DFT results

According to r2SCAN+rVV10, Fr2CdBr2Cl2 in I4/mmm has an electron effective mass of 0.46 m0.
According to r2SCAN, RhSi2O(PO4)3 in P321 (at 600 K) has a lattice contribution to thermal conductivity in the isotopically pure limit of 1.8 W/m-K, a thermal diffusivity α (lattice only) of 0.66 mm²/s and an isochoric heat capacity Cv of 2.63 MJ/(m³ K).
At the PBEsol level, a Pd substitutional on Ni (Pd_Ni) (next to 4 Co and 4 Ni) in Y2Co5Ni5 in Pmmm (1 in 10) shows a near-Fermi-level density of states (DOS, window half-width ≈ 0.4 eV) of 1.230 states/eV per atom, a spin polarisation in the vicinity of the Fermi level of -52.86 %, a M_tot per cell of 16.85 μ_B and a largest on-site spin moment of 1.522 μ_B.
According to r2SCAN+SOC, p-type transport in trirutile ZnTa2O6 has a Seebeck coefficient S at T = 900 K and doping concentration 1e+18 cm⁻³ of 774 μV/K, a Seebeck coefficient S at T = 900 K and doping concentration 1e+19 cm⁻³ of 575 μV/K, a Seebeck coefficient S at T = 900 K and doping concentration 1e+20 cm⁻³ of 379 μV/K and a Seebeck coefficient S at T = 900 K and doping concentration 1e+21 cm⁻³ of 200 μV/K.
According to r2SCAN, Sr2NiPt in Amm2 has a bandgap calculated with spin–orbit coupling (SOC) of 0.00 eV.
According to PBEsol, MoRuCoSi3 in Pmm2 has a near-Fermi-level density of states (DOS, window half-width ≈ 0.4 eV) of 0.455 states/eV per atom.
At the r2SCAN level, LaNiIrAs2 in P4/nmm shows a ⟨ε2^inter⟩ (800–2500 nm) of 30.
At the PBEsol level, V6PdPt in Pm-3 (remark: without LO-TO splitting) shows a highest optical phonon frequency at Γ of 286 cm^-1.
According to r2SCAN+rVV10, amorphous (In2O3)0.301(SnO2)0.529(Al2O3)0.169 (remark: a learned potential made the glass; this method failed its lab check; its conductivities tend to be low) has a diffuson thermal conductivity (Allen-Feldman) at 300 K of 0.790 W/m-K and a thermal diffusivity (300 K) of 0.322 mm²/s.
According to PBEsol, WAlO4 in Immm (at 5 GPa) has a near-Fermi-level density of states (DOS, window half-width ≈ 0.4 eV) of 0.364 states/eV per atom.
According to r2SCAN+rVV10, TbSn3Bi5 in R3m has a crystallographic density Dx of 8.55 g/cm³, a decomposition energy ΔEd (compound minus competing phases) of 111 meV per atom and a DOS(EF) of 0.44 per eV per atom.
According to r2SCAN with HSE06 band edges, YGe/Ge(110) has a Schottky barrier to the conduction band of 0.52 eV and a Schottky barrier to the valence band of 0.14 eV.